Task: estimate the HSE06 hybrid DFT result for W₃Bi₁₇O₃₃ [P1].
Answer: computed least direct gap 1.28 eV

Task: estimate the r2SCAN meta-GGA result for Ti₃TlN₂ [P6₃/mmc].
Answer: bulk modulus 172 GPa

Q: What does r²SCAN shifted to the HSE06 gap give for Nb₆Ba₃Si₄O₂₆ [P6̄2m]?
A: The refractive index at 589 nm (across c) is 2.02 and the refractive index at 589 nm (along c) is 2.16.

Task: estimate the BEEF-vdW result for a neutral P monovacancy (V_{P}) in AlCr₆P [Pm3̄] (32-atom host supercell).
Answer: density of states within about 0.4 eV of the Fermi level 0.735 states/eV per atom

Q: What does r²SCAN with HSE06 band edges give for a S-on-N substitution (S_{N}) in β-Si₃N₄ (defect on 2c at 1/3, 2/3, 0.25, in the growth limit where it forms most readily)?
A: The formation energy with Fermi level at valence band top (charge +1) is 0.21 eV, the formation energy with Fermi level at valence band top (charge 0) is 4.34 eV and the formation energy with Fermi level at valence band top (charge -1) is 8.11 eV.

Q: What does GW (G0W0@HSE06) give for SnAg₂Te₂Se [Cmc2₁] (start: HSE06)?
A: The computed band gap is 0.66 eV.

Task: estimate the r²SCAN with HSE06 band edges result for Sm on Cd's site in AgCd2AlO4 [I-42m] (in equilibrium with the phases into which the crystal would decompose).
Answer: formation energy with Fermi level at valence band top (charge +1) -0.27 eV and formation energy with Fermi level at valence band top (charge 0) 1.07 eV

Task: estimate the HSE06+SOC result for electron carriers in AlGaMgTe₄ [I4̄].
Answer: Seebeck coefficient at 900 K (doping 1e+18 per cm³) -532 μV/K, Seebeck coefficient at 900 K (doping 1e+19 per cm³) -338 μV/K, Seebeck coefficient at 900 K (doping 1e+20 per cm³) -174 μV/K and Seebeck coefficient at 900 K (doping 1e+21 per cm³) -87 μV/K

Task: estimate the r2SCAN meta-GGA result for In₄AgPd₃Ba₂ [P4̄m2].
Answer: interband ε2 (3 eV) 6.1 and interband ε2 (5 eV) 4.6

Q: What does r²SCAN+rVV10 give for NiAs-type ScTe [P6₃/mmc]?
A: The computed band gap with spin-orbit coupling is 0.00 eV.

Task: estimate the PET-OMat-S (machine-learned potential) result for Hf2MnVPt4 [Cmmm].
Answer: lowest optical phonon at the zone centre (negative if imaginary) 74.68 cm⁻¹

Q: What does r2SCAN meta-GGA give for PbTlTeI [R3m]?
A: The lowest optical phonon at the zone centre (negative if imaginary) is 39.04 cm⁻¹, the mean lattice thermal conductivity at 300 K is 0.428 W/(m K), the lattice thermal conductivity across the c axis at 300 K is 0.437 W/(m K), the lattice thermal conductivity along the c axis at 300 K is 0.410 W/(m K) and the mean lattice thermal conductivity at 300 K with a single isotope of each element is 0.429 W/(m K).

Q: What does r²SCAN+U give for TaNi₂La₃O₉ [P2₁/c]?
A: The largest atomic moment is 1.68 μB, the magnetisation is 0.00 T and the lead of parallel spins over the best other order is -52 meV per magnetic atom.

Task: estimate the r²SCAN with HSE06's shift result for amorphous Si62Y38 oxide (remark: a learned potential made the glass).
Answer: computed Tauc gap 6.443 eV and refractive index at 633 nm 1.689

Task: estimate the r2SCAN meta-GGA result for Sc₂Pd₂O₇ [Fd3̄m] (temperature: 600 K).
Answer: cubic forces at classical thermal displacements percent of harmonic 17, four phonon percent of heat carrying phonons scattering 13 and tunnelling percent of conductivity 14

Q: What does r2SCAN meta-GGA give for Ni₄GeSi [P4/mmm]?
A: The formation energy is -0.26 eV per atom.

Task: estimate the r2SCAN meta-GGA result for FeCu2Zn8 [C2/m].
Answer: resistivity times mean free path along worst axis 24.5 ×10⁻¹⁶ Ω m²

Q: What does r2SCAN meta-GGA give for the (100) GaPdYb surface [Pnma] (outermost layer a half-occupied layer of Yb, subsurface Yb)?
A: The work function is 2.66 eV.

Q: What does r2SCAN meta-GGA give for Rh₂GeSb [Pmn2₁]?
A: The field gradient Vzz (Ge) is 8.12 ×10²¹ V/m², the field gradient's asymmetry (Ge) is 0.70, the quadrupole coupling size (Ge) is 38.5 MHz, the highest NQR line (Ge) is 6.15 MHz, the field gradient Vzz (Sb) is -12.7 ×10²¹ V/m² and the field gradient's asymmetry (Sb) is 0.69.

Q: What does r²SCAN+rVV10 give for Cs2TlInI6 [R-3]?
A: The computed least direct gap with spin-orbit coupling is 1.60 eV.

Q: What does r²SCAN+rVV10 give for WMoSeS3 [P3m1]?
A: The bulk over shear modulus is 1.43, the longitudinal sound speed is 4.06 km/s, the transverse sound speed is 2.45 km/s, the mean sound speed is 2.71 km/s, the Debye temperature is 303 K and the minimum lattice thermal conductivity is 0.71 W/(m K).

Task: estimate the r²SCAN+rVV10 result for the (001) Cu₃SiTe₄ surface [I4̄2m].
Answer: work function 5.14 eV

Q: What does r2SCAN meta-GGA give for AmOCl [P4/nmm]?
A: The sizes of spin moments (with spin-orbit coupling, Am) is 5.26 μB and the net spin moment (with spin-orbit coupling) is 5.84 μB per formula unit.

Q: What does r2SCAN meta-GGA give for TiCu₃S₄ [P4̄3m]?
A: The interband ε2 (3 eV) is 11 and the interband ε2 (5 eV) is 2.8.